First-principles data

formula, symmetry, functional, remark, result
BaCuSn, #194, LDA, -, unit cell volume (Z = 2) 167.6 Å³
Al2O2Se, #139, LDA, -, unit cell volume (10 atoms) 120.1 Å³; volume per atom 12.01 Å³
ScPdSn, #189, r2SCAN, -, unit cell volume 175.5 Å³; number of atoms in the cell 9; volume per atom 19.51 Å³
Bi4As4Se8Te3S, #6, rev-vdW-DF2, -, unit cell volume 542.8 Å³; number of formula units Z 1
BeCd4S2Se3, #44, PET-OMat-S (machine-learned potential), -, unit cell volume 510.7 Å³; number of atoms in the cell 20
RbLiTa2O6, #38, PBE, -, unit cell volume 262.3 Å³; number of atoms in the cell 20
AuNi2InSb, #156, mBEEF, -, unit cell volume 83.26 Å³; number of formula units Z 1
Mo5Os4Ir15, #187, r2SCAN, -, unit cell volume 343.9 Å³; number of formula units Z 1
SrAs2SeS3, P1, r2SCAN, -, unit cell volume 194.6 Å³; number of formula units Z 1
TaGeSi, #107, r2SCAN, -, unit cell volume 91.77 Å³; number of atoms in the cell 6
SrI2Br4, #88, r2SCAN+rVV10, -, unit cell volume 987.3 Å³; number of formula units Z 4; volume per atom 35.26 Å³
CsCl-type MgAg, -, PBEsol, -, unit cell volume 35.39 Å³; number of atoms in the cell 2
MgO, #166, PBEsol, -, "unit cell volume (hexagonal axes, 48 atoms) 451.4 Å³"
Ga2AlP3, #156, GFN1-xTB (tight binding), -, unit cell volume 132.7 Å³; number of formula units Z 1; volume per atom 22.12 Å³
PtAu2ZrO5, Pmn21, r2SCAN, -, unit cell volume (Z = 8) 1011 Å³
SrMg2InSn, #42, r2SCAN, -, unit cell volume (20 atoms) 558.8 Å³; volume per atom 27.94 Å³
SnHg3Se4, Pmn21, r2SCAN, -, unit cell volume 500.9 Å³; number of atoms in the cell 16
Al3InP3As, #38, MACE-MPA-0 (machine-learned potential), -, unit cell volume 362.3 Å³; number of formula units Z 2
Ir2CoNi, I-4m2, HSE06, "doubtful: a missing or small moment may come from starting with too little spin, or none", unit cell volume 97.06 Å³; number of formula units Z 2
Ca3GeN, #221, PBEsol, -, unit cell volume (5 atoms) 107.5 Å³; volume per atom 21.51 Å³
FrMgI3, #194, PBEsol, -, unit cell volume 402.6 Å³; number of atoms in the cell 10
Al2NP, P3m1, PET-OMat-S (machine-learned potential), -, unit cell volume (4 atoms) 60.97 Å³
ordered Si0.5Sn0.5, #166, r2SCAN, -, unit cell volume (hexagonal axes) 648.5 Å³; number of atoms in the cell 24; volume per atom 27.02 Å³
orthorhombic PdS2, Pbca, r2SCAN+D3, -, unit cell volume (12 atoms) 228.4 Å³
Ca3Bi2, #164, HISS, doubtful: it relaxed to a cell whose proportions differ from the given one's by over 8%, unit cell volume (Z = 1) 180.2 Å³; volume per atom 36.05 Å³
ZnZrRuRh, F-43m, HSEsol, -, unit cell volume 238.5 Å³; number of atoms in the cell 16
Ti4MnBi2, #140, PBEsol, -, unit cell volume 533.1 Å³; number of atoms in the cell 28
AgHg7Cd16Se16S8, #1, r2SCAN+rVV10, -, unit cell volume 1309 Å³; number of atoms in the cell 48
Tm3ScTe6, C2/m, r2SCAN, -, unit cell volume (Z = 2) 658.8 Å³
Rh2Al3, #164, HSE06, -, unit cell volume (5 atoms) 75.79 Å³
Mg2Sc2Cu, #139, HSE03, -, unit cell volume (10 atoms) 209.9 Å³
ZnSnF6, #148, r2SCAN+rVV10, -, "unit cell volume (hexagonal axes, Z = 3) 303.8 Å³"